r2SCAN with hybrid band edges gives an a-Ca0.8B0.2O1.1 gate dielectric on GaN (remark: a learned potential made the glass) a valence band offset ΔEv (positive if lower in Ca0.8B0.2O1.1) of 0.832 eV.

r2SCAN with HSE06 band edges predicts that CrRu on an a-ZrO2 substrate (remark: a learned potential made the glass; doubtful) has a p-type Schottky barrier height of 3.647 eV.

r2SCAN+rVV10 with HSE06 band edges gives face-centered cubic Pt(110)/monoclinic Bi2In4S9(001) (remark: this method failed a lab check: a barrier's change between two metals on one substrate) a p-type Schottky barrier height of 1.46 eV.

r2SCAN with hybrid band edges predicts that an a-P2O5 gate dielectric on 4H-SiC (remark: a learned potential made the glass) has a valence band offset ΔEv (positive if lower in P2O5) of 0.454 eV.

r2SCAN with hybrid band edges predicts that an a-Nd0.6Si0.4O1.7 gate dielectric on 4H-SiC (remark: a learned potential made the glass; 4f levels left out) has a valence band offset ΔEv (positive if lower in Nd0.6Si0.4O1.7) of 1.94 eV.

r2SCAN with hybrid band edges predicts that an a-La0.8Be0.2O1.4 gate dielectric on 4H-SiC (remark: a learned potential made the glass) has a valence band offset ΔEv (positive if lower in La0.8Be0.2O1.4) of 1.788 eV.

r2SCAN+rVV10 with HSE06 band edges gives cubic LaMg2(110)/eulytine-type Bi4Ge3O12(110) (remark: this method failed a lab check: a barrier's change between two metals on one substrate) a p-type Schottky barrier height of 3.58 eV.

r2SCAN with HSE06 band edges gives CrSi3 on amorphous Al2O3 (remark: a learned potential made the glass; doubtful) a p-type Schottky barrier height of 4.14 eV.

r2SCAN with HSE06 band edges predicts that crystalline Nb3HfN4 on an a-Al2O3 substrate, interfacial oxygen 7 nm⁻² (remark: a learned potential made the glass; doubtful) has a p-type Schottky barrier height of 2.845 eV.

r2SCAN with HSE06 band edges predicts that Os3Ni on an a-Al2O3 substrate (remark: a learned potential made the glass; doubtful) has a p-type Schottky barrier height of 3.88 eV.

r2SCAN with HSE06 band edges gives Ga3Mo on an a-Al2O3 substrate (remark: a learned potential made the glass; doubtful) a p-type Schottky barrier height of 4.392 eV.

r2SCAN with HSE06 band edges predicts that largely disordered La on an a-Al2O3 substrate, interfacial oxygen 4.5 nm⁻² (remark: a learned potential made the glass; doubtful) has a p-type Schottky barrier height of 5.201 eV.

r2SCAN with HSE06 band edges gives Zr3Pt on an a-SiO2 substrate (remark: a learned potential made the glass; doubtful) a p-type Schottky barrier height of 5.56 eV.

r2SCAN with HSE06 band edges gives AlMg on an a-ZrO2 substrate (remark: a learned potential made the glass; doubtful) a p-type Schottky barrier height of 4.33 eV.

r2SCAN+rVV10 with HSE06 band edges gives P63/mmc NiAs(10-11) on Pnnm InS(100) (remark: this method failed a lab check: a barrier's change between two metals on one substrate) a p-type Schottky barrier height of 1.83 eV.

r2SCAN+rVV10 with HSE06 band edges predicts that hexagonal Ti2AlC(0001)/yellow TlI(010) (remark: this method failed a lab check: a barrier's change between two metals on one substrate) has a p-type Schottky barrier height of 1.12 eV.

r2SCAN with hybrid band edges gives an a-Hf0.8Al0.2O1.63N0.18 gate dielectric on 4H-SiC (remark: a learned potential made the glass) a valence band offset ΔEv (positive if lower in Hf0.8Al0.2O1.63N0.18) of 1.553 eV.

r2SCAN with hybrid band edges predicts that an a-Tb2O3 gate dielectric on Si(100) (remark: a learned potential made the glass; this method failed its lab check; 4f levels left out) has a valence band offset ΔEv (positive if lower in Tb2O3) of 2.46 eV and a CBM of Tb2O3 above the VBM of Si of 2.90 eV.

r2SCAN with HSE06 band edges predicts that largely disordered Cd3Ni on an a-ZrO2 substrate, interfacial oxygen 4.5 nm⁻² (remark: a learned potential made the glass; doubtful) has a p-type Schottky barrier height of 3.072 eV.

r2SCAN with hybrid band edges gives an a-Nb0.7Ga0.3O2.2 gate dielectric on GaN (remark: a learned potential made the glass) a valence band offset ΔEv (positive if lower in Nb0.7Ga0.3O2.2) of 1.368 eV.

r2SCAN with hybrid band edges predicts that an a-Al2Ca2O5 gate dielectric on GaN (remark: a learned potential made the glass) has a valence band offset ΔEv (positive if lower in Al2Ca2O5) of 1.34 eV.

r2SCAN with hybrid band edges gives an a-Al2O3 gate dielectric on GaAs(100) (remark: a learned potential made the glass; this method failed its lab check) a valence band offset ΔEv (positive if lower in Al2O3) of 3.61 eV and a CBM of Al2O3 above the VBM of GaAs of 3.51 eV. Experiment gives the interface of GaAs with Al2O3 a valence band offset of 3.67 eV (GaAs's edge is the higher, film, HR-XPS core-level).

r2SCAN with hybrid band edges gives an a-Hf0.9Mg0.1O1.9 gate dielectric on GaN (remark: a learned potential made the glass) a valence band offset ΔEv (positive if lower in Hf0.9Mg0.1O1.9) of 0.997 eV.

r2SCAN with HSE06 band edges predicts that Hf3Ta on amorphous SiO2 (remark: a learned potential made the glass; doubtful) has a p-type Schottky barrier height of 5.528 eV.